Computed values

Q: What does r2SCAN+rVV10 give for tetragonal Ba8PdBi5 [I-4, no. 82]?
A: The electron occupation of the 6p subshell per bismuth atom is 4.8 and the mean energy of the filled bismuth 6p states measured from the Fermi level is -0.84 eV.

Task: estimate the r2SCAN+rVV10 result for orthorhombic BaLaAuTe3 [Pnma, no. 62].
Answer: electron occupation of the 5p subshell per barium atom 6.0, mean energy of the filled barium 5p states measured from the valence band edge -13.28 eV, electron occupation of the 5d subshell per lanthanum atom 1.9, electron occupation of the 4f subshell per lanthanum atom 0.2, mean energy of the filled lanthanum 4f states measured from the valence band edge -1.30 eV and electron occupation of the 5d subshell per gold atom 9.7

Q: What does r²SCAN give for Nd2NiGa12 [P4/nbm]?
A: The electron occupation of the 4p subshell per gallium atom is 2.1 and the mean energy of the filled gallium 4p states measured from the Fermi level is -3.83 eV.

Task: estimate the r2SCAN+U result for CsBaPuBr6 [P-31c].
Answer: electron occupation of the 5p subshell per cesium atom 6.0, mean energy of the filled cesium 5p states measured from the valence band edge -7.39 eV, electron occupation of the 5p subshell per barium atom 6.0, mean energy of the filled barium 5p states measured from the valence band edge -12.05 eV, electron occupation of the 6d subshell per plutonium atom 1.9 and electron occupation of the 5f subshell per plutonium atom 5.2

Q: What does r2SCAN+rVV10 give for orthorhombic Cs2BaTlSb2 [Pmc21, no. 26]?
A: The electron occupation of the 6p subshell per thallium atom is 1.9, the electron occupation of the 5s subshell per antimony atom is 1.7, the mean energy of the filled antimony 5s states measured from the Fermi level is -8.64 eV, the electron occupation of the 5p subshell per antimony atom is 4.3 and the mean energy of the filled antimony 5p states measured from the Fermi level is -1.70 eV.

Q: What does r²SCAN give for monoclinic ScInSn [P21/c, no. 14]?
A: The electron occupation of the 5s subshell per tin atom is 1.4, the mean energy of the filled tin 5s states measured from the Fermi level is -7.29 eV, the electron occupation of the 5p subshell per tin atom is 2.8 and the mean energy of the filled tin 5p states measured from the Fermi level is -2.57 eV.

Task: estimate the r²SCAN result for NiRhZnGa [F-43m].
Answer: electron occupation of the 4s subshell per gallium atom 1.2, mean energy of the filled gallium 4s states measured from the Fermi level -7.91 eV, electron occupation of the 4p subshell per gallium atom 2.6 and mean energy of the filled gallium 4p states measured from the Fermi level -4.45 eV

Task: estimate the r2SCAN+rVV10 result for teschemacherite (NH4HCO3).
Answer: electron occupation of the 2p subshell per carbon atom 1.4, mean energy of the filled carbon 2p states measured from the valence band edge -5.61 eV, electron occupation of the 1s subshell per hydrogen atom 0.5, mean energy of the filled hydrogen 1s states measured from the valence band edge -7.07 eV, electron occupation of the 2p subshell per oxygen atom 4.8 and mean energy of the filled oxygen 2p states measured from the valence band edge -2.98 eV